| compound | space group | theory | result |
|---|---|---|---|
| trigonal WMo$_{2}$TiSe$_{8}$ | P3m1, no. 156 | HSE06+D3(BJ) | volume of the conventional unit cell 230.9 Å³; number of atoms in the cell 12; volume per atom 19.24 Å³ |
| monoclinic NaMnHS | Cc, no. 9 | r2SCAN+rVV10 | unit-cell volume 267.0 Å³; number of formula units Z 4 |
| TaO2(CNO) | P4mm | r2SCAN+rVV10 | unit-cell volume 99.06 Å³; number of atoms in the cell 6 |
| orthorhombic Ag$_{2}$ZrF$_{7}$ | Cmcm, no. 63 | r2SCAN+rVV10 | unit cell volume 593.2 Å³; number of formula units Z 4 |